{"compound": "Ca2Ge7O16", "space_group": "P-4b2", "system": "neutral Ge vacancy", "method": "DFT (r2SCAN)", "ΔM_tot per vacancy [Bohr magnetons]": 0.00}
{"compound": "monoclinic Gd₂MoO₆", "system": "neutral molybdenum vacancy", "method": "DFT (r2SCAN)", "ΔM_tot per vacancy [Bohr magnetons]": 2}